DFT results

HSE gives Mn4ScZr [F-43m] (remark: doubtful; without LO-TO splitting) an ω_max(Γ) of 315 cm-1.

r²SCAN predicts that Cd2InN4P [Pmn2_1] (lattice fixed to that of Mg2InPN4) (remark: without LO-TO splitting) has an ω_max(Γ) of 1039 cm-1.

r²SCAN gives CsCaScF6 [P-6] (remark: without LO-TO splitting) an ω_max(Γ) of 448 cm-1.

r²SCAN predicts that Ga6Y [P4/nbm] (remark: has imaginary modes; without LO-TO splitting) has an ω_max(Γ) of 262 cm-1.

PBEsol+U gives Nb3O24P6Sn [R3] (remark: has imaginary modes; without LO-TO splitting) an ω_max(Γ) of 1220 cm-1.

r2SCAN+rVV10 gives Bi3SbSe6 [P21/m] (remark: without LO-TO splitting) an ω_max(Γ) of 205 cm-1.

r²SCAN gives La2O9Si3 [P6_3/m] (remark: without LO-TO splitting) an ω_max(Γ) of 1079 cm-1.

r²SCAN predicts that SnTi2 [P6_3/mmc] (remark: without LO-TO splitting) has an ω_max(Γ) of 284 cm-1.

r2SCAN+rVV10 gives BaNa3Sb3Sr2 [Amm2] (remark: without LO-TO splitting) an ω_max(Γ) of 195 cm-1.

r²SCAN predicts that O12P2SeZr2 [Cc] (remark: has imaginary modes; without LO-TO splitting) has an ω_max(Γ) of 1188 cm-1.

LDA predicts that dhcp aluminum ((0001) biaxial strain, ε = +0.75%) (remark: without LO-TO splitting) has an ω_max(Γ) of 322 cm-1.

r²SCAN gives Ga4La2O9 [Pbam] (remark: has imaginary modes; without LO-TO splitting) an ω_max(Γ) of 894 cm-1.

HSE gives B2 AlPd [Pm-3m] ((001) biaxial strain, ε = +2.4%) (remark: doubtful: the k-mesh, or the interpolation on it, may be too coarse; without LO-TO splitting) an ω_max(Γ) of 216 cm-1.

r2SCAN+U predicts that CoCuLa2O6 [R-3] (remark: has imaginary modes; without LO-TO splitting) has an ω_max(Γ) of 619 cm-1.

GGA-PBEsol predicts that Ca2Co3Cu [R-3m] (remark: without LO-TO splitting) has an ω_max(Γ) of 242 cm-1.

PET-MAD-S 1.6 (machine-learned potential) gives Cu2CdTiSe2Te2 [Fmm2] (remark: without LO-TO splitting) an ω_max(Γ) of 303 cm-1.

r²SCAN gives EuO8RbS2 [C2/c] (remark: without LO-TO splitting) an ω_max(Γ) of 1179 cm-1.

PBEsol+D3(BJ) predicts that BFS [Amm2] (remark: without LO-TO splitting) has an ω_max(Γ) of 1338 cm-1.

GGA-PBEsol gives CsLiSe2Zn [I-4m2] (remark: without LO-TO splitting) an ω_max(Γ) of 370 cm-1.

GGA-PBEsol predicts that FeNi7 [Fm-3m] (on the lattice of FePd7) (remark: without LO-TO splitting) has an ω_max(Γ) of 113 cm-1.

GGA-PBEsol predicts that As2In4PSb [I-4] (remark: without LO-TO splitting) has an ω_max(Γ) of 293 cm-1.

r²SCAN predicts that Ba2IrO6Zn [Fm-3m] (remark: without LO-TO splitting) has an ω_max(Γ) of 731 cm-1.

r²SCAN predicts that AsCs5CuSb [R3m] (remark: without LO-TO splitting) has an ω_max(Γ) of 258 cm-1.

r²SCAN gives As2H3LiO7 [C2/m] (remark: without LO-TO splitting) an ω_max(Γ) of 3553 cm-1.

LDA predicts that MgPtSi [F-43m] (remark: without LO-TO splitting) has an ω_max(Γ) of 314 cm-1.

GGA-PBEsol gives C4Hf3W [Pm-3m] (remark: without LO-TO splitting) an ω_max(Γ) of 600 cm-1.

revPBE predicts that KPb2Cl5 [P21/c] (remark: without LO-TO splitting) has an ω_max(Γ) of 212 cm-1.

r²SCAN gives NbV4Zr [F-43m] (uniaxial strain ε = -0.5% along [111]) (remark: without LO-TO splitting) an ω_max(Γ) of 286 cm-1.

GGA-PBEsol gives Cu2Yb [Fd-3m] (remark: without LO-TO splitting) an ω_max(Γ) of 245 cm-1.

r2SCAN+U gives Cr2Te4O11 [P21/c] (remark: has imaginary modes; without LO-TO splitting) an ω_max(Γ) of 820 cm-1.

MACE-MPA-0 (machine-learned potential) predicts that CuGeLa [P-6m2] ((0001) plane strained biaxially by +1.5%, remaining dimensions unchanged) (remark: without LO-TO splitting) has an ω_max(Γ) of 168 cm-1.

SevenNet-0 (machine-learned potential) predicts that Ru6AgCu [C2/m] (remark: doubtful: it relaxed to a cell whose proportions differ from the given one's by over 8%; without LO-TO splitting) has an ω_max(Γ) of 239 cm-1.